{"formula": "KSnP", "sg": "P63mc", "case": "in the unit cell of KSnAs", "xc": "PBEsol", "frequency of the lowest Γ-point optical mode (negative values denote imaginary frequencies) [cm^-1]": 33.05}
{"formula": "aluminum orthoarsenate (AlAsO4)", "sg": "R32", "case": "(01-12) surface", "xc": "DD-RSH-CAM, with the vacuum from r2SCAN+rVV10", "surface ionisation energy (DD-RSH-CAM) [eV]": 12.82, "surface DD-RSH-CAM electron affinity [eV]": 4.08}
{"formula": "MgGeTiSnO6", "sg": "R3", "xc": "PBE", "elastic tensor component C44 [GPa]": 44.47, "maximum zone-centre phonon frequency ω_max of the modelled cell [cm^-1]": 723.0, "energy relative to the composition-weighted average of MgGeSn2O6 and MgGeTi2O6 in their R3 forms [meV per atom]": 8.999, "polycrystalline Poisson's ratio ν (Hill average)": 0.268, "v_L (polycrystal) [km s⁻¹]": 5.991, "shear sound speed (polycrystalline) [km s⁻¹]": 3.374}
{"formula": "GeSiO4", "sg": "C2", "case": "ε_biax = +1.5% in the (001) plane", "xc": "HSE06@PBE", "calculated bandgap energy [eV]": 6.05}